Computed values

compound; space group; method; result
Mg2PI; P3m1; PET-MAD-S 1.6 (machine-learned potential); cell volume V (4 atoms) 100.7 Å³
intermetallic CaSc3; P-6m2; PET-OMAD-S (machine-learned potential); cell volume V (4 atoms) 106.4 Å³
CoTi2WN5 (cobalt titanium tungsten nitride); P1; r2SCAN; "cell volume V 95.49 Å³; number of formula units Z 1; volume per atom 10.61 Å³"
intermetallic Rh2IrPt; Pmmm; r2SCAN; "cell volume V 56.84 Å³; number of formula units Z 1"
SOD-MgO; -; PET-MAD-S 1.6 (machine-learned potential); "cell volume V 173.5 Å³; number of atoms in the cell 12"
intermetallic CoCu2Ga4; P4/mmm; LDA; cell volume V (Z = 1) 91.35 Å³
beta-MoSi2; P6222; r2SCAN; "cell volume V 119.7 Å³; number of formula units Z 3"
Sc2OSeTe; P1; PBEsol; "cell volume V (Z = 3) 291.1 Å³; volume per atom 19.41 Å³"
K2AlInTe4 (potassium aluminum indium telluride); I-42m; PBEsol; "cell volume V 517.3 Å³; number of formula units Z 2"
Zn2SSe; R3m; optPBE-vdW; "cell volume V (hexagonal axes) 265.8 Å³; number of formula units Z 3"
Ba4MgZn3Ge4; I-42m; HSE06; "cell volume V 653.1 Å³; number of formula units Z 2; volume per atom 27.21 Å³"
PbHfO3 (lead hafnium oxide); Cm; SevenNet-0 (machine-learned potential); cell volume V (20 atoms) 289.5 Å³
RbTcF6 (rubidium technetium fluoride); Fm-3m; WC; "cell volume V 803.9 Å³; number of atoms in the cell 32; volume per atom 25.12 Å³"
Ba2PbTi3O9 (barium lead titanium oxide); P-3m1; r2SCAN; "cell volume V (Z = 1) 188.4 Å³; volume per atom 12.56 Å³"
Sc3PtGaAl2SnGe; Ima2; r2SCAN; "cell volume V 666.1 Å³; number of formula units Z 4"
Ti4SnSiN2; P-6m2; PET-OMat-S (machine-learned potential); "cell volume V 107.6 Å³; number of formula units Z 1; volume per atom 13.45 Å³"